Compound	Space group	Method	Result
Ce5Sn3	I4/mcm	r2SCAN	E_coh 4.45 eV atom⁻¹; D_calc 7.01 g/cm^3; ΔE_f with SOC -0.746 eV atom⁻¹
Hf2GaN	R-3m	r2SCAN	ω_p 4.72 eV; Fermi-surface rms average of v_F 6.48 ×10⁵ m/s; bulk resistivity × electron mean free path 15.1 ×10⁻¹⁶ Ω m²; minimum plasma frequency 4.41 eV; Drude plasma energy (maximum over directions) 4.87 eV; resistivity × MFP along the best axis 14.8 ×10⁻¹⁶ Ω m²
As3O4I	P4/mmm	PBEsol	formation energy from the elements -0.8 eV atom⁻¹
K2NpF6	Immm	HSE06	calculated lowest direct bandgap 4.01 eV